DFT results

Au<sub>5</sub>Hf [C2/m, monoclinic] was studied in r2SCAN, where its unit cell volume (Z = 2) equals 216.6 Å³ and its volume per atom equals 18.05 Å³.
Within r2SCAN+rVV10, Be<sub>2</sub>BH<sub>4</sub>F<sub>3</sub> [C2, monoclinic] is found to have a unit cell volume (20 atoms) of 193.4 Å³ and a volume per atom of 9.670 Å³.
Tl<sub>2</sub>TeO<sub>2</sub>F<sub>4</sub> [I4/m, tetragonal] was studied in r2SCAN, where its unit cell volume (18 atoms) equals 331.2 Å³.
Ga<sub>2</sub>Se<sub>3</sub> (digallium triselenide) [R-3c, rhombohedral] was studied in PBEsol, where its unit cell volume (hexagonal axes) equals 637.5 Å³ and its number of atoms in the cell equals 30.
Within WC, MnRbSb [P4/nmm, tetragonal] (remark: not the ground state) is found to have a unit cell volume of 182.3 Å³ and a number of formula units Z of 2.
PbMg<sub>2</sub>GeP<sub>2</sub>As<sub>2</sub> [C2, monoclinic] was studied in PBEsol, where its unit cell volume (16 atoms) equals 405.1 Å³ and its volume per atom equals 25.32 Å³.
Within r2SCAN, NbZrAs [Pnma, orthorhombic] is found to have a unit cell volume of 219.2 Å³ and a number of atoms in the cell of 12.
Within r2SCAN+U, RbAcCoO4 [P21/m] is found to have a unit cell volume of 267.1 Å³, a number of atoms in the cell of 14 and a volume per atom of 19.08 Å³.
Within r2SCAN, WTa [Cmmm, orthorhombic] is found to have a unit cell volume of 67.12 Å³ and a number of atoms in the cell of 4.
Within PBEsol, VWO<sub>4</sub> [Pmn2<sub>1</sub>, orthorhombic] (remark: doubtful) is found to have a unit cell volume of 124.6 Å³ and a number of atoms in the cell of 12.
Zn<sub>2</sub>SSe [P3m1, trigonal] was studied in CHGNet 0.3.0+D3(BJ) (machine-learned potential), where its unit cell volume equals 168.8 Å³ and its number of formula units Z equals 2.
Within BEEF-vdW, AgScTe<sub>2</sub> [P-3m1, trigonal] is found to have a unit cell volume (Z = 1) of 109.8 Å³.
Within vdW-DF-cx, MoW<sub>3</sub>S<sub>8</sub> [P-6m2, hexagonal] is found to have a unit cell volume of 211.8 Å³ and a number of formula units Z of 1.
Pt3LiPd [P21/m] was studied in PET-OMat-S (machine-learned potential), where its unit cell volume equals 148.8 Å³ and its number of atoms in the cell equals 10.
Ga<sub>2</sub>Co<sub>5</sub>P [Pbam, orthorhombic] was studied in PBE, where its unit cell volume equals 180.5 Å³, its number of atoms in the cell equals 16 and its volume per atom equals 11.28 Å³.
Within r2SCAN, CdTa<sub>3</sub>P<sub>2</sub>S<sub>2</sub> [P-3m1, trigonal] is found to have a unit cell volume of 290.6 Å³ and a number of atoms in the cell of 16.
wurtzite boron phosphide was studied in PET-OMat-S (machine-learned potential), where its unit cell volume equals 47.08 Å³, its number of atoms in the cell equals 4 and its volume per atom equals 11.77 Å³.
Within HSE06, Cd3HgZn2Te5Se [Cm] is found to have a unit cell volume (Z = 2) of 769.2 Å³.
CsCl-type thallous iodide was studied in vdW-DF2, where its unit cell volume (Z = 1) equals 85.84 Å³.
rock-salt cadmium(II) oxide was studied in PET-MAD-S 1.6 (machine-learned potential), where its unit cell volume equals 104.1 Å³ and its number of formula units Z equals 4.
Within HSEsol, AlCaF<sub>6</sub> [Fm-3m, cubic] is found to have a unit cell volume (32 atoms) of 516.3 Å³.
Within PET-OMAD-S (machine-learned potential), Pb<sub>2</sub>Ga<sub>3</sub>Zn<sub>6</sub>Sr<sub>3</sub>Ge [Fmm2, orthorhombic] is found to have a unit cell volume of 1296 Å³ and a number of atoms in the cell of 60.
Within PBEsol, HfSiGeN<sub>4</sub> [Cm, monoclinic] is found to have a unit cell volume of 298.5 Å³ and a number of atoms in the cell of 28.
α-sodium trioxovanadate(V) was studied in PBE, where its unit cell volume equals 594.4 Å³, its number of atoms in the cell equals 40 and its volume per atom equals 14.86 Å³.